Calculated properties

| formula | space group | method | harmonic mean of the directional hole effective masses [m₀] | shear modulus (VRH average) [GPa] | VRH Young's modulus [GPa] | Hill-averaged Poisson ratio | polycrystalline longitudinal sound velocity [km/s] |
|---|---|---|---|---|---|---|---|
| Ag2InGaO4 | Pmma, #51 | GGA-PBEsol | 0.816 | 38.92 | 106.6 | 0.369 | 5.082 |